Calculated properties

trigonal Mg5ZnTe6 (magnesium zinc telluride) [P-31m], uniaxial strain ∥ [0001]: -1% | DFT (PBEsol) | volume 25.2 Å³ per atom
Ca2GeSiN4 [I-4], N vacancy | HSE06 hybrid DFT | transition level above valence band (0/-1) 3.28 eV | transition level below conduction band (0/-1) 1.72 eV
tetragonal YbPd2As2 (ytterbium palladium arsenide) [I4/mmm] | r2SCAN meta-GGA | band centre from the Fermi level (filled shells, As 4s) -12.03 eV | electrons per atom (filled shells, As 4p) 3.5 | band centre from the Fermi level (filled shells, As 4p) -4.43 eV
monoclinic Ti6In2O (titanium indium oxide) [C2/m] | r2SCAN meta-GGA (remark: metallic, and in good metals electrons carry most of the heat) | bulk over shear modulus 2.03 | longitudinal sound speed 5.69 km/s | transverse sound speed 3.10 km/s | mean sound speed 3.46 km/s | Debye temperature 406 K | minimum lattice thermal conductivity 1.0 W/(m K)
Ba2PdGa10 [I4/mmm] | r2SCAN meta-GGA | states at the Fermi level per eV per atom of its element (Ba 5d) 0.35 | states at the Fermi level per eV per atom of its element (Pd 4d) 0.12 | states at the Fermi level per eV per atom of its element (Ga 4s) 0.044 | states at the Fermi level per eV per atom of its element (Ga 4p) 0.25
tetragonal LaOF [P4/nmm], native F interstitial, in the growth regime where the defect forms most readily | r2SCAN with HSE06 band edges (remark: further charges may be stable) | formation energy with Fermi level in mid gap -0.05 eV
TbPO4 [I41/amd] | BEEF-vdW, Reuss's bound, as under hydrostatic pressure | bulk modulus 125 GPa
InAlTeO6 [P-31c], at 600 K | r2SCAN meta-GGA | lattice thermal conductivity 7.1 W/(m K) | isotopically pure lattice thermal conductivity 7.2 W/(m K) | lattice thermal conductivity in 100 nm grains 5.1 W/(m K) | lattice thermal diffusivity 2.1 mm²/s | isochoric heat capacity 3.38 MJ/(m³ K) | heat capacity weighted anharmonic linewidth percent of frequency 1.8